[r2SCAN] Mn3Zn (Cmcm, No. 63): shear modulus μ = 46 GPa, E-modulus = 116 GPa
[r2SCAN] ScZr2Sn (Cmcm, No. 63): shear modulus μ = 44.8 GPa, E-modulus = 114 GPa, ν = 0.27, crystallographic density Dx = 6.03 g/cm3, bulk modulus B = 81.6 GPa, AU = 0.74
[r2SCAN] silver chromium diselenide (R3m, No. 160): shear modulus μ = 26 GPa, E-modulus = 69 GPa
[r2SCAN] Cr2Ni3Pt3 (Pmmm, No. 47): shear modulus μ = 96.8 GPa, E-modulus = 250 GPa, ν = 0.29, crystallographic density Dx = 13.7 g/cm3, bulk modulus B = 200 GPa, AU = 0.50
[r2SCAN] GdY3RuI5 (P42/nnm, No. 134): shear modulus μ = 14 GPa, E-modulus = 35 GPa
[r2SCAN+rVV10] C9H10O3 (P21, No. 4): shear modulus μ = 6.8 GPa, E-modulus = 17.2 GPa, ν = 0.27, crystallographic density Dx = 1.40 g/cm3, bulk modulus B = 11.9 GPa, AU = 1.3
[r2SCAN] ScIr2SiB (I4mm, No. 107): shear modulus μ = 121 GPa, E-modulus = 307 GPa, ν = 0.27, crystallographic density Dx = 11.3 g/cm3, bulk modulus B = 219 GPa, AU = 0.31
[r2SCAN] Nd5AsS5 (C2/m): shear modulus μ = 41 GPa, E-modulus = 104 GPa
[r2SCAN] TaRh6In5 (Cmmm, No. 65): shear modulus μ = 69.1 GPa, E-modulus = 184 GPa, ν = 0.33, crystallographic density Dx = 11.6 g/cm3, bulk modulus B = 178 GPa, AU = 0.57
[r2SCAN] Sc3Pt2Ga4 (C2/m, No. 12): shear modulus μ = 65.3 GPa, E-modulus = 166 GPa, ν = 0.27, crystallographic density Dx = 8.61 g/cm3, bulk modulus B = 120 GPa, AU = 0.31
[r2SCAN] Al2CO (R-3m): shear modulus μ = 137 GPa, E-modulus = 335 GPa
[r2SCAN+rVV10] BaCdS2 (Pnma, No. 62): shear modulus μ = 23.2 GPa, E-modulus = 59.9 GPa, ν = 0.29, crystallographic density Dx = 4.95 g/cm3, bulk modulus B = 46.6 GPa, AU = 0.52
[r2SCAN] TiTaFe2 (Fm-3m, No. 225): shear modulus μ = 91.4 GPa, E-modulus = 233 GPa, ν = 0.27, crystallographic density Dx = 10.3 g/cm3, bulk modulus B = 170 GPa, AU = 0.06
[r2SCAN] ordered Mg0.25Hg0.75As4 (P-1, No. 2): shear modulus μ = 18 GPa, E-modulus = 47 GPa
[r2SCAN] AgIn6Sn (P-1): shear modulus μ = 7.5 GPa, E-modulus = 21.2 GPa, ν = 0.41, crystallographic density Dx = 6.95 g/cm3, bulk modulus B = 40.7 GPa, AU = 2.9
[r2SCAN+rVV10] Na4CdO3 (Imm2): shear modulus μ = 27 GPa, E-modulus = 69 GPa